Formula  Space group  Case  experiment  Functional  Result
Cs₄BeGa₃Ti₃O₁₆As  P2₁  neutral O monovacancy (V(O))  -  HSE06  change of the net moment by a vacancy 0.00 μB
Au₂AgRhBa₈  P2/m  -  -  r²SCAN  states at the Fermi level 0.63 per eV per atom
RhRuSc₄  P4/mmm  Mössbauer hyperfine parameters of 99Ru  -  r²SCAN  isomer shift against Ru metal (Ru) 0.01 mm/s; quadrupole coupling (Ru) 0.52 mm/s; field gradient Vzz (Ru) 6.77 ×10²¹ V/m²; field gradient's asymmetry (Ru) 0.00
Ga₂MnO₄  Fd-3m  -  -  r²SCAN+U  mean Bader charge (Mn) 1.49 e; mean Bader charge (Ga) 1.98 e; mean Bader charge (O) -1.36 e
AlGaSb₂  I-42d  -  -  r²SCAN  energy of formation -0.2 eV per atom
FeCa₂N₂  C2/m  inner-shell 2p electrons of Fe atoms, reference: LaFePO, in space group 129  -  r²SCAN  initial state part of the shift 0.61 eV
Na₂BrI  R-3m  -  -  BEEF-vdW  computed smallest direct gap 3.376 eV
CaCo2SiGe  Fmm2  -  -  HISS  computed band gap 0.0 eV
Sn₂Rb₂Te₃  C2/c  -  -  r²SCAN+rVV10  nearest neighbours (Sn–Te) 2.87 Å; nearest neighbours (Rb–Te) 3.68 Å
scheelite-type HfGeO₄  -  -  bulk modulus 242 GPa  r²SCAN  gap slope with pressure 24.4 meV/GPa; computed gap slope with log volume -5.74 eV; computed least direct gap slope with log volume -5.36 eV; hydrostatic bulk modulus 236 GPa
Nb₆Sr₇O₂₁  R-3  (0001) face, top layer Sr, then 3 O  -  r²SCAN  work function 2.3 eV
Zr10Ni4Pt6In6Sb3Te  P1  -  -  r²SCAN  energy of formation -0.9 eV per atom
ScNiSn3  Cmmm  -  -  r²SCAN  absorption of a small sphere in water (400 to 700 nm) 13 μm²/μm³; absorption of a small sphere in water (700 to 1350 nm) 3.7 μm²/μm³
La₅Na₃Cl₁₈  P-6  -  -  r²SCAN + SOC  valence spin splitting 38 meV; conduction spin splitting 0.00 meV
IrOsRbP₂  I-4m2  -  -  r²SCAN  interband ε2 (3 eV) 12; interband ε2 (5 eV) 4.9
Ba(OH)₂·H₂O  Pmc2₁  (110) face, top layer H (out of OH), then O (out of OH), OH and BaH  -  r²SCAN+rVV10  filled surface states above valence top 0.36 eV; empty surface states below conduction bottom 0.23 eV; tensile surface stress averaged over directions 0.3 N/m